Mn3Ni (Pmmn, no. 59) by r2SCAN -> unit cell volume (8 atoms) 104.6 Å³
Al3GaP4 (P-43m, no. 215) by MS2 -> unit cell volume (8 atoms) 164.5 Å³
Ca2PtBi3 (R32, no. 155) by PET-OMat-S (machine-learned potential) (remark: doubtful: this method may have relaxed the cell to another structure than the given one) -> conventional cell volume (hexagonal axes, 36 atoms) 1115 Å³
Zn2STe (I-42d, no. 122) by r2SCAN -> volume of the unit cell (16 atoms) 375.5 Å³, volume per atom 23.47 Å³
Zr2TiCo3 (Imma, no. 74) by r2SCAN -> volume of the unit cell 371.8 Å³, number of atoms in the cell 24, volume per atom 15.49 Å³
ferroelectric SnPS3 by PBE -> cell volume V (Z = 4) 507.4 Å³, volume per atom 25.37 Å³
Cu5Sn2 (Cmcm, no. 63) by PBEsol -> conventional cell volume 414.1 Å³, number of atoms in the cell 28
HgMg3Te3Se (Pm, no. 6) by LDA -> unit cell volume 245.9 Å³, number of atoms in the cell 8
Cu2MoTe4 (I-42m, no. 121) by r2SCAN -> unit cell volume (Z = 2) 405.7 Å³
MnPdGa (I4mm, no. 107) by r2SCAN -> unit cell volume 89.88 Å³, number of formula units Z 2
Sr2Ru4Ge2AsP (Amm2, no. 38) by HSEsol+SOC -> unit cell volume 361.3 Å³, number of formula units Z 2
Ca4Cd4Si3Ge (I4mm, no. 107) by r2SCAN -> unit cell volume 559.8 Å³, number of formula units Z 2
divanadium nitride (P42/mnm, no. 136) by PBEsol -> unit-cell volume (Z = 2) 62.89 Å³
LiCdPtSn (F-43m) by r2SCAN -> unit cell volume (Z = 4) 280.4 Å³
NaCo4S5 (R-3m, no. 166) by r2SCAN -> unit-cell volume (hexagonal axes, Z = 3) 483.6 Å³
RhVS4 (P1, no. 1) by r2SCAN+rVV10 -> volume of the conventional unit cell 1299 Å³, number of formula units Z 13, volume per atom 16.66 Å³
Cs2MnVBr6 (Fm-3m, no. 225) by HSE06 -> volume of the conventional unit cell (40 atoms) 1259 Å³
La2Pd5Ga3 (Ibam) by r2SCAN -> unit cell volume 775.2 Å³, number of formula units Z 4
Mg6PdSb2 (P-62m) by r2SCAN -> unit cell volume (9 atoms) 197.4 Å³, volume per atom 21.93 Å³
TiNb2S6 (C2/m, no. 12) by r2SCAN+rVV10 -> unit cell volume 348.5 Å³, number of atoms in the cell 18
CoNiSi2 (Pmc21, no. 26) by PBE -> volume of the conventional unit cell (8 atoms) 95.60 Å³
Sc3C2Cl (P-3m1, no. 164) by AM05 -> conventional cell volume 88.00 Å³, number of atoms in the cell 6, volume per atom 14.67 Å³
ZnBeI4 (I-4, no. 82) by r2SCAN+rVV10 -> unit-cell volume 409.8 Å³, number of atoms in the cell 12
TiNbRu2 (P4/mmm, no. 123) by r2SCAN -> cell volume 60.44 Å³, number of atoms in the cell 4
titanium monosulphide (P63/mmc, no. 194) by PBEsol -> volume of the unit cell (4 atoms) 57.07 Å³, volume per atom 14.27 Å³
HfRu2Ga (P4/mmm, no. 123) by optB88-vdW -> volume of the unit cell (Z = 1) 61.87 Å³
Rb4AuBr2Cl (P2/m, no. 10) by PBEsol -> unit cell volume 311.8 Å³, number of atoms in the cell 8
CdHg3S2TeSe (Amm2) by PBEsol -> unit cell volume (16 atoms) 453.8 Å³
Mo3Zn2AlN (Fd-3m, no. 227) by r2SCAN -> cell volume V (Z = 16) 1435 Å³
gallium monoarsenide by GFN1-xTB (tight binding) -> cell volume (Z = 4) 193.1 Å³
LiFe6Ge4 (R-3m) by PET-OMat-S (machine-learned potential) (remark: not the ground state) -> unit cell volume (hexagonal axes, Z = 3) 426.7 Å³, volume per atom 12.93 Å³
Hg3Cd3SeTe5 (P3m1) by r2SCAN -> unit cell volume (12 atoms) 412.8 Å³